First-principles data

r2SCAN+rVV10 predicts that C12H12N2O2 (C2/c, #15) has a conduction-band effective mass of 12.00 m0. r2SCAN+SOC gives LiZr3 (P6_3/mmc, #194) a cell volume per atom of 21.3 A^3/atom. r2SCAN+U+rVV10 gives RbPbMnCl5 (C2/c, #15) a net magnetization of 0.00 μB per atom. GGA-PBEsol predicts that YGaH6 (Fm-3m, #225) has a ν_H of 0.319, a longitudinal acoustic velocity (polycrystalline average) of 5.393 km s⁻¹, an aggregate shear-wave velocity V_S of 2.783 km s⁻¹ and an elastic-constant Debye temperature T_D of 383.8 K. r²SCAN gives Ta2Pd9Ag (P4/mmm, #123) a Re ε_r at 633 nm wavelength of 7.9 and an absorptive part ε_2 of the complex permittivity for 633 nm light of 42. r²SCAN gives double perovskite Sr2LaBiO6 a 5d-projected electron count per La site in the occupied bands of 1.2, a normalized first moment of the occupied La 5d projected density of states about the VBM of -1.96 eV, a 4f-projected electron count per La site in the occupied bands of 0.3, a normalized first moment of the occupied La 4f projected density of states about the VBM of -0.98 eV, a 6s-projected electron count per Bi site in the occupied bands of 1.0 and a normalized first moment of the occupied Bi 6s projected density of states about the VBM of -7.94 eV. GAM gives Zn3HgSe2Te2 (Amm2, #38) a calculated minimum vertical band gap of 0.529 eV. r²SCAN gives LuAuO2 (P6_3/mmc, #194) a heat of formation of -2.42 eV per atom. SevenNet-l3i5 (machine-learned potential) predicts that Te substituting for Se in Y4AsP2Se (P2/m) (1 in 4) has a substitutional energy of 1.19 eV. r²SCAN gives Ta3C2As (P6_3/mmc, #194) a 5d-projected electron count per Ta site in the occupied bands of 3.9, a 2p-projected electron count per C site in the occupied bands of 3.4, a carbon 2p band centre (filled states only, Fermi level at zero) of -5.15 eV, a 4s-projected electron count per As site in the occupied bands of 1.5, an arsenic 4s band centre (filled states only, Fermi level at zero) of -12.35 eV and a 4p-projected electron count per As site in the occupied bands of 3.6. a dielectric-dependent hybrid + spin-orbit coupling predicts that the NaNb0.75Ta0.25O3/KNbO3 heterojunction, pseudomorphic on KNbO3(001) (remark: this method failed a lab check: barrier for electrons) has a conduction band offset E_c(KNbO3) − E_c(NaNb0.75Ta0.25O3) of -0.331 eV. r2SCAN+rVV10 predicts that TlGdI4 (P-1, #2) has a net magnetization of 1.17 μB per atom. r2SCAN-L gives NaRhS2 (P-3m1, #164) a heat of formation of -0.93 eV per atom. SevenNet-0 (machine-learned potential) gives ZrRuFeGe (F-43m, #216) a cell volume per atom of 14.8 A^3/atom. r²SCAN predicts that Tl2UOs3O12 (R-3m) has a θ_CW of -528 K. r2SCAN+rVV10 gives melt-quenched amorphous germanium-antimony-tellurium-selenium (28 at.% Ge, 31 at.% Sb, 26 at.% Te and 15 at.% Se) (remark: a learned potential made the glass) a mass density (ρ) of 5.585 g/cm³, a Young's modulus (Y) of 28.291 GPa, an average coordination number of 2.930, an avg. bond length of 2.715 angstrom and a ΔE_f of 0.019 eV per atom. r²SCAN gives Al4N2PAs (R3m, #160) ((11-20) plane strained biaxially by +2.4%) an a-axis lattice constant of 3.537 angstrom, a lattice constant c of 36.05 angstrom, a calculated density of 3.145 g/cm³, an average nearest-neighbor distance of 2.050 angstrom, a minimum first-shell distance around N of 1.909 angstrom and a longest N–neighbour distance in the first coordination sphere of 2.168 angstrom. HSE06 predicts that Ba2CdReO6 (Fm-3m, #225) has a calculated energy gap of 1.38 eV. r2SCAN+U predicts that PbFeO(BO3) (Pnma, #62) has a vibrational contribution to the free energy at 50 K of 82 meV atom⁻¹, a vibrational contribution to the free energy at 100 K of 80 meV atom⁻¹, a vibrational contribution to the free energy at 200 K of 69 meV atom⁻¹, a vibrational contribution to the free energy at 298 K of 52 meV atom⁻¹, a vibrational contribution to the free energy at 600 K of -33 meV atom⁻¹ and a vibrational contribution to the free energy at 1000 K of -199 meV atom⁻¹. r²SCAN gives TaNbNiRh (P4mm, #99) a Re ε_r at 633 nm wavelength of 3.5 and an absorptive part ε_2 of the complex permittivity for 633 nm light of 26. r²SCAN gives Eu2CdTl (Fm-3m) a 5d-projected electron count per Eu site in the occupied bands of 1.7, a europium 5d band centre (filled states only, Fermi level at zero) of -2.09 eV, a 4f-projected electron count per Eu site in the occupied bands of 6.9, a europium 4f band centre (filled states only, Fermi level at zero) of -0.46 eV, a 4d-projected electron count per Cd site in the occupied bands of 9.9 and a cadmium 4d band centre (filled states only, Fermi level at zero) of -9.04 eV. r²SCAN gives V10Ge3Si3 (Fmm2) a worst-axis resistivity scaling figure of merit ρ_0 × λ of 56.1 ×10⁻¹⁶ Ω m². r²SCAN gives NdZn11 (I4_1/amd, #141) a bare conduction-electron plasma energy E_p of 3.91 eV, a smallest principal Drude plasma energy ħω_p of 3.71 eV, a lowest plasmon excitation energy of 12.63 eV, a solar absorptance of an opaque sample of 34 %, a visible light transmission (VLT) through a 10 nm film of 8 % and a hyperbolic window width of 0.00 eV. r2SCAN + spin-orbit coupling gives Tl4Ta2Se11 (P-1, #2) a VB spin splitting of 0.00 meV, a linear spin-splitting coefficient for holes of 0.00 eV Å, a conduction band spin-splitting energy of 0.00 meV and a coefficient α of the linear-in-k spin splitting in the conduction band of 0.00 eV Å.